DFT results

[PBEsol] RhCuAl₆ (Cmmm): theoretical band gap = 0.00 eV
[r²SCAN] Sr₃Rh₇Sn₂ (R-3m): states at Fermi level with spin-orbit coupling = 0.82 per eV per atom
[r2SCAN+rVV10] C16H12N6O6 (P21/c): electron mass (along a) = 2.7 m_e, electron mass (along b) = 3.9 m_e
[r2SCAN+rVV10 with HSE06 band edges] PdGeO₄ (C2/m), Oᵢ: emission width at 300 K (electron capture at charge +1) = 0.55 eV